Calculated properties

Crystal	Space group	Functional	Remark	Result
Hg3Se5Zn2	R3m	GAM	-	cell volume (hexagonal axes) 887.0 Å³; number of formula units Z 3; volume per atom 29.57 Å³
Ba2O6RuTi	Fm-3m	r2SCAN	-	cell volume (Z = 4) 512.4 Å³
Co8Mn4PbSn3	Pm-3m	PBEsol	-	cell volume 208.2 Å³; number of formula units Z 1; volume per atom 13.01 Å³
Mg5Ni	P4/mmm	r2SCAN	-	cell volume (Z = 1) 116.2 Å³
cubic PbTiO3	Pm-3m	PBEsol	-	cell volume 60.39 Å³; number of formula units Z 1
NbTa3	P4/mmm	PBEsol	-	cell volume 70.50 Å³; number of formula units Z 1
InPtU	P-62m	PBEsol	-	cell volume (9 atoms) 188.4 Å³; volume per atom 20.93 Å³
Al2AsGaP2	I-4m2	LDA	-	cell volume 246.8 Å³; number of atoms in the cell 12
Cl6KPdRb2	I4/m	vdW-DF3-opt1	-	cell volume 565.7 Å³; number of atoms in the cell 20; volume per atom 28.28 Å³
In2NTi6	I4/mmm	r2SCAN	-	cell volume 290.5 Å³; number of formula units Z 2
Au2RhSc	P4/mmm	r2SCAN	-	cell volume (Z = 1) 66.44 Å³
MnPd	R-3m	PBE	not the ground state	cell volume (hexagonal axes, Z = 3) 91.42 Å³; volume per atom 15.24 Å³
CrF6SnTl2	Pmmn	r2SCAN+U	-	cell volume 371.6 Å³; number of atoms in the cell 20
LaMgPdGe2	I-4m2	r2SCAN	-	cell volume (10 atoms) 202.8 Å³
SnTeO4	Cmmm	PBEsol	-	cell volume (Z = 2) 160.1 Å³
HfO6ReSr2	P21/c	r2SCAN	-	cell volume 260.8 Å³; number of atoms in the cell 20
rutile O2V	-	PBE	-	cell volume 59.55 Å³; number of atoms in the cell 6
C3Zn2	C2/m	r2SCAN	-	cell volume 115.8 Å³; number of atoms in the cell 10; volume per atom 11.58 Å³
HgTe	F-43m	r2SCAN	-	cell volume (8 atoms) 284.6 Å³
BiPd2Sn3	R3m	r2SCAN	-	cell volume (hexagonal axes, 18 atoms) 426.8 Å³; volume per atom 23.71 Å³
HgZnSnGeP4	I-4	r2SCAN+rVV10	-	cell volume (16 atoms) 355.4 Å³
CdMgSe2	R3m	PBEsol	-	cell volume (hexagonal axes, 24 atoms) 652.7 Å³
BaCaPb2O6	P4/mmm	PBEsol	-	cell volume (10 atoms) 155.4 Å³
alpha-quartz O2Si	P3221	non-SCC DFTB (tight binding)	-	cell volume 110.7 Å³; number of atoms in the cell 9